Simulation summary

| formula | space group | method | remark | formation energy [eV per atom] |
|---|---|---|---|---|
| trigonal BiPoI | P3m1 | r2SCAN+rVV10 | - | -0.36 |
| La2RhPdB2N2 | C2 | HSE | doubtful: it includes the strain energy of another functional's geometry | -1.17 |